{"compound": "Au2SnSb", "space_group": "R-3m", "method": "r²SCAN", "energy above the convex hull [meV atom⁻¹]": 34, "cohesive energy per atom [eV/atom]": 3.22, "electronic density of states at the Fermi level N(EF) [per eV per atom]": 0.44, "bare Sommerfeld coefficient [mJ/(mol K²)]": 4.12, "mass density [g/cm^3]": 11.41, "DFT+SOC formation energy [eV/atom]": -0.053}
{"compound": "Hf4ZnIn2", "space_group": "Cmmm", "method": "r²SCAN", "energy above the convex hull [meV atom⁻¹]": 69, "cohesive energy per atom [eV/atom]": 4.70, "electronic density of states at the Fermi level N(EF) [per eV per atom]": 0.61, "bare Sommerfeld coefficient [mJ/(mol K²)]": 10.01, "mass density [g/cm^3]": 11.11, "DFT+SOC formation energy [eV/atom]": -0.173}
{"compound": "Ti3NiO", "space_group": "Cmcm", "method": "r²SCAN", "energy above the convex hull [meV atom⁻¹]": 19, "cohesive energy per atom [eV/atom]": 5.69, "electronic density of states at the Fermi level N(EF) [per eV per atom]": 0.72, "bare Sommerfeld coefficient [mJ/(mol K²)]": 8.50, "mass density [g/cm^3]": 5.75}
{"compound": "Pt3Cu5", "space_group": "C2/m", "method": "r²SCAN", "energy above the convex hull [meV atom⁻¹]": 18, "cohesive energy per atom [eV/atom]": 4.72, "electronic density of states at the Fermi level N(EF) [per eV per atom]": 0.49, "bare Sommerfeld coefficient [mJ/(mol K²)]": 9.28, "mass density [g/cm^3]": 14.38, "DFT+SOC formation energy [eV/atom]": -0.142}
{"compound": "Pt2Cu", "space_group": "Pnma", "method": "r²SCAN", "energy above the convex hull [meV atom⁻¹]": 27, "cohesive energy per atom [eV/atom]": 5.21, "electronic density of states at the Fermi level N(EF) [per eV per atom]": 0.75, "bare Sommerfeld coefficient [mJ/(mol K²)]": 5.34, "mass density [g/cm^3]": 17.67, "DFT+SOC formation energy [eV/atom]": -0.119}
{"compound": "V4AuGaN2", "space_group": "P-6m2", "method": "r²SCAN", "energy above the convex hull [meV atom⁻¹]": 74, "cohesive energy per atom [eV/atom]": 5.12, "electronic density of states at the Fermi level N(EF) [per eV per atom]": 0.50, "bare Sommerfeld coefficient [mJ/(mol K²)]": 9.52, "mass density [g/cm^3]": 8.58, "DFT+SOC formation energy [eV/atom]": -0.808}
{"compound": "SrAg2GaSi", "space_group": "I4mm", "method": "r²SCAN", "energy above the convex hull [meV atom⁻¹]": 35, "cohesive energy per atom [eV/atom]": 3.33, "electronic density of states at the Fermi level N(EF) [per eV per atom]": 0.35, "bare Sommerfeld coefficient [mJ/(mol K²)]": 4.10, "mass density [g/cm^3]": 6.36}
{"compound": "VGe2", "space_group": "I4/mcm", "method": "r²SCAN", "energy above the convex hull [meV atom⁻¹]": 157, "cohesive energy per atom [eV/atom]": 4.21, "electronic density of states at the Fermi level N(EF) [per eV per atom]": 0.52, "bare Sommerfeld coefficient [mJ/(mol K²)]": 3.66, "mass density [g/cm^3]": 6.80}
{"compound": "Sr2Pd3AgZn4", "space_group": "P-4m2", "method": "r²SCAN", "energy above the convex hull [meV atom⁻¹]": 36, "cohesive energy per atom [eV/atom]": 2.96, "electronic density of states at the Fermi level N(EF) [per eV per atom]": 0.38, "bare Sommerfeld coefficient [mJ/(mol K²)]": 8.9, "mass density [g/cm^3]": 7.13}
{"compound": "TaCu2Zn", "space_group": "P4/mmm", "method": "r²SCAN", "energy above the convex hull [meV atom⁻¹]": 74, "cohesive energy per atom [eV/atom]": 4.31, "electronic density of states at the Fermi level N(EF) [per eV per atom]": 0.62, "bare Sommerfeld coefficient [mJ/(mol K²)]": 5.84, "mass density [g/cm^3]": 11.38, "DFT+SOC formation energy [eV/atom]": -0.002}
{"compound": "Y4Rh2Pd", "space_group": "I-42d", "method": "r²SCAN", "energy above the convex hull [meV atom⁻¹]": 44, "cohesive energy per atom [eV/atom]": 5.26, "electronic density of states at the Fermi level N(EF) [per eV per atom]": 0.32, "bare Sommerfeld coefficient [mJ/(mol K²)]": 5.32, "mass density [g/cm^3]": 6.88}
{"compound": "Zr4Nb2C3P3", "space_group": "C2/c", "method": "r²SCAN", "energy above the convex hull [meV atom⁻¹]": 34, "cohesive energy per atom [eV/atom]": 6.85, "electronic density of states at the Fermi level N(EF) [per eV per atom]": 0.28, "bare Sommerfeld coefficient [mJ/(mol K²)]": 7.9, "mass density [g/cm^3]": 6.27}